Formula & Symmetry & Functional & Result \\
\hline
MgGa₄Al & P6̄m2, hexagonal & r2SCAN & unit-cell volume (6 atoms) 109.6 Å³; volume per atom 18.27 Å³ \\
Pd₈Cu₂Bi & C2/m, monoclinic & r2SCAN & unit-cell volume 333.1 Å³; number of formula units Z 2; volume per atom 15.14 Å³ \\
Zn₂Ge₂PAs₃ & P1, triclinic & CHGNet 0.3.0 (machine-learned potential) & unit-cell volume (16 atoms) 367.7 Å³ \\
BeTlCl₃ & C2/m, monoclinic & r2SCAN+rVV10 & unit-cell volume (20 atoms) 480.1 Å³; volume per atom 24.00 Å³ \\
KNaTa₂O₆ & R3, rhombohedral & r2SCAN & unit-cell volume (hexagonal axes, 30 atoms) 421.3 Å³; volume per atom 14.04 Å³ \\
Mg₃Sr₃As₄P₂ & P6̄2m, hexagonal & HISS & unit-cell volume (Z = 1) 298.1 Å³ \\
SrBPO₅ (strontium borophosphate) & P3₁, trigonal & HSE06 & unit-cell volume 281.0 Å³; number of formula units Z 3 \\
GaNbC2 & P63mc & PBEsol & unit-cell volume 106.2 Å³; number of formula units Z 2 \\
PrOF & R-3m & r2SCAN & unit-cell volume (hexagonal axes, 18 atoms) 277.7 Å³; volume per atom 15.43 Å³ \\
BiAl(BO₃)₂ & C2, monoclinic & HSEsol & unit-cell volume (20 atoms) 275.0 Å³ \\
PuBr3-type neodymium bromide & - & rev-vdW-DF2 & unit-cell volume (16 atoms) 472.1 Å³; volume per atom 29.51 Å³ \\
Li2AsF5 & P42 & PBE & unit-cell volume (16 atoms) 323.4 Å³; volume per atom 20.21 Å³ \\